DFT results

Task: estimate the r2SCAN result for a (0001)-oriented Li₂AcCu₉ surface in R3̄m, no. 166 (slab: large).
Answer: ΔE_S* (r2SCAN) -2.43 eV

Q: What does r2SCAN give for HoRu2SiC in Cmcm?
A: The volume-specific absorption cross-section σ_abs/V of a small sphere in H₂O (400–700 nm) is 14 μm²/μm³ and the volume-specific absorption cross-section σ_abs/V of a small sphere in H₂O (700–1350 nm) is 6.9 μm²/μm³.

Q: What does r²SCAN+U give for Mg7Ge9O24 in R3 (no spin)?
A: The formation enthalpy is -2.3 eV/atom.

Q: What does r2SCAN give for the (010) surface of CuScSnSeS2 in Cmcm (ending in Sn over 2 S, from the bulk band edges)?
A: The CBM depth below vacuum is 3.7 eV.